First-principles data

compound & space group & functional & result \\
\hline
Zr3PtO & Cmcm, No. 63 & r²SCAN & states at Fermi level with spin-orbit coupling 0.53 per eV per atom; cohesive energy with spin-orbit coupling 6.64 eV/atom \\
SrMg2SnSi & I4mm & r²SCAN & states at Fermi level with spin-orbit coupling 0.23 per eV per atom \\
ScMgAu & Pnma, No. 62 & r²SCAN & states at Fermi level with spin-orbit coupling 0.45 per eV per atom \\
BaRhIrAs2 & I-4m2 & r²SCAN & states at Fermi level with spin-orbit coupling 0.54 per eV per atom \\
Y2IrCuGa4 & Amm2, No. 38 & r²SCAN & states at Fermi level with spin-orbit coupling 0.35 per eV per atom \\
YPdPt2Ge2 & P-3m1, No. 164 & r²SCAN & states at Fermi level with spin-orbit coupling 0.35 per eV per atom \\
Y2Ir4GaSn3 & P-4m2 & r²SCAN & states at Fermi level with spin-orbit coupling 0.56 per eV per atom \\
ordered CaSn0.5Ge0.5 & Amm2, No. 38 & r²SCAN & states at Fermi level with spin-orbit coupling 0.38 per eV per atom \\
CaAu2Zn5 & Immm, No. 71 & r²SCAN & states at Fermi level with spin-orbit coupling 0.35 per eV per atom \\
BaPt5Ga3 & Cmcm, No. 63 & r²SCAN & states at Fermi level with spin-orbit coupling 0.33 per eV per atom \\
La2Pt4AuSn3 & P-4m2, No. 115 & r²SCAN & states at Fermi level with spin-orbit coupling 0.50 per eV per atom \\
ZrTa2W & P4/mmm & r²SCAN & states at Fermi level with spin-orbit coupling 1.22 per eV per atom; cohesive energy with spin-orbit coupling 6.99 eV/atom \\
AgScSn2Te4 & P2/m, No. 10 & r²SCAN+rVV10 & states at Fermi level with spin-orbit coupling 0.02 per eV per atom \\
Pd8AlSn2 & Immm, No. 71 & r²SCAN & states at Fermi level with spin-orbit coupling 0.30 per eV per atom \\
Tl2RhW3O12 & C2/m, No. 12 & r²SCAN & states at Fermi level with spin-orbit coupling 0.04 per eV per atom \\
NiRh2Pt9 & P4/mmm, No. 123 & r²SCAN & states at Fermi level with spin-orbit coupling 1.36 per eV per atom; cohesive energy with spin-orbit coupling 5.15 eV/atom \\
Ac2Ni2In & Cmmm, No. 65 & r²SCAN & states at Fermi level with spin-orbit coupling 0.66 per eV per atom \\
LaPTe & Pnma, No. 62 & r²SCAN+rVV10 & states at Fermi level with spin-orbit coupling 0.06 per eV per atom \\
YRhBi & P-62m, No. 189 & r²SCAN & states at Fermi level with spin-orbit coupling 0.48 per eV per atom \\
Pd8GaSb2 & Immm, No. 71 & r²SCAN & states at Fermi level with spin-orbit coupling 0.31 per eV per atom \\
La14Co3Pt6 & P3m1 & r²SCAN & states at Fermi level with spin-orbit coupling 0.91 per eV per atom; cohesive energy with spin-orbit coupling 4.96 eV/atom \\
Ru2SnP & Pmmn, No. 59 & r²SCAN & states at Fermi level with spin-orbit coupling 0.51 per eV per atom \\
LaPt2In3 & P6/mmm & r²SCAN & states at Fermi level with spin-orbit coupling 0.44 per eV per atom \\
Ba6PdPtAu & P-31c, No. 163 & r²SCAN & states at Fermi level with spin-orbit coupling 0.58 per eV per atom \\